{"formula": "A15 Nb3Si", "sg": "#223", "xc": "PET-OMat-S (machine-learned potential)", "cell volume (8 atoms) [Å³]": 134.8, "volume per atom [Å³]": 16.85}
{"formula": "tetragonal Zn2SSe", "sg": "#115", "xc": "PBE", "cell volume V [Å³]": 87.23, "number of formula units Z": 1, "volume per atom [Å³]": 21.81}
{"formula": "orthorhombic tin silicide SnSi3", "sg": "#51", "xc": "PBEsol", "unit-cell volume (8 atoms) [Å³]": 183.6}
{"formula": "tetragonal tantalum titanium vanadium silicide Ta3TiV4Si4", "sg": "#107", "xc": "PET-MAD-S 1.6 (machine-learned potential)", "volume of the unit cell [Å³]": 346.4, "number of formula units Z": 2, "volume per atom [Å³]": 14.43}
{"formula": "orthorhombic NbHf3CN3", "sg": "#38", "xc": "PBEsol", "cell volume V (16 atoms) [Å³]": 182.2}
{"formula": "triclinic C12H16Cl4N2O6Pt", "sg": "#2", "xc": "r2SCAN+D3(BJ)", "unit-cell volume [Å³]": 447.8, "number of atoms in the cell": 41}
{"formula": "tetragonal Ca6MgCd3Ga2 intermetallic", "sg": "#107", "xc": "HSE06", "unit cell volume [Å³]": 666.4, "number of formula units Z": 2}
{"formula": "monoclinic potassium telluride K7Te8", "sg": "#10", "xc": "r2SCAN", "cell volume [Å³]": 653.0, "number of atoms in the cell": 15, "volume per atom [Å³]": 43.53}
{"formula": "triclinic calcium tungsten molybdenum oxide CaWMoO7", "sg": "#1", "xc": "r2SCAN", "volume of the conventional unit cell [Å³]": 264.6, "number of atoms in the cell": 20}
{"formula": "tetragonal iron bismuth oxide FeBiO4", "sg": "#109", "xc": "PBEsol", "conventional cell volume (Z = 4) [Å³]": 293.7}
{"formula": "monoclinic W4Mo3 intermetallic", "sg": "#12", "xc": "PET-OMat-S (machine-learned potential)", "unit cell volume (14 atoms) [Å³]": 224.1}
{"formula": "monoclinic Al2Ga3N2Sb2P", "sg": "#8", "xc": "PET-OMat-S (machine-learned potential)", "unit-cell volume (20 atoms) [Å³]": 381.2}
{"formula": "trigonal TiSiO4 (titanium orthosilicate)", "sg": "#164", "xc": "rigid-ion Morse (force field)", "unit cell volume (Z = 2) [Å³]": 239.9}
{"formula": "tetragonal NiCu3 intermetallic", "sg": "#139", "xc": "MS-B86bl", "volume of the unit cell [Å³]": 89.06, "number of formula units Z": 2}
{"formula": "Zn2WO4", "sg": "C2/c", "xc": "PBEsol", "cell volume V (28 atoms) [Å³]": 370.5}
{"formula": "natisite-type lithium vanadyl silicate", "xc": "r2SCANh", "cell volume (Z = 2) [Å³]": 177.5, "volume per atom [Å³]": 9.860}
{"formula": "orthorhombic HfAu intermetallic", "sg": "#51", "xc": "r2SCAN", "volume of the unit cell [Å³]": 76.50, "number of formula units Z": 2}
{"formula": "EuGe2-type calcium disilicide", "sg": "#164", "xc": "LDA", "unit-cell volume (Z = 1) [Å³]": 60.90}
{"formula": "monoclinic Be2Ge2PBiAs2", "sg": "#5", "xc": "r2SCAN", "unit cell volume [Å³]": 335.1, "number of formula units Z": 2, "volume per atom [Å³]": 20.94}
{"formula": "cubic GaGeBi2", "sg": "#225", "xc": "LDA", "cell volume V (Z = 4) [Å³]": 385.9}
{"formula": "orthorhombic calcium titanium oxide CaTi2O4", "sg": "#59", "xc": "r2SCAN+U", "volume of the conventional unit cell [Å³]": 350.3, "number of atoms in the cell": 28, "volume per atom [Å³]": 12.51}
{"formula": "Pb2MgS2Se", "sg": "P-3m1", "xc": "rev-vdW-DF2", "unit-cell volume (6 atoms) [Å³]": 150.1}
{"formula": "body-centered cubic palladium", "xc": "revPBE", "unit cell volume (2 atoms) [Å³]": 31.43}
{"formula": "tetragonal Ta2NbW5 intermetallic", "sg": "#115", "xc": "PBEsol", "volume of the unit cell (8 atoms) [Å³]": 130.0}